Crystal & Space group & System & Method & Result \\
\hline
CoFe$_{5}$ & Amm2, No. 38 & - & HSE03 & theoretical VBM–CBM gap 0.0 eV \\
B$_{2}$NP & P$\bar{4}$m2, No. 115 & under an applied pressure of 6 GPa & DFT-r2SCAN & lowest optical phonon frequency at Γ (imaginary shown as negative) 272.6 cm⁻¹; average lattice thermal conductivity at room temperature 106.6 W/mK; lattice thermal conductivity κ$_{⊥}$ (normal to c) at room temperature 116.4 W/mK; c-axis κ$_{lat}$ at room temperature 87.00 W/mK; directionally averaged lattice thermal conductivity at room temperature without isotope scattering 113.6 W/mK \\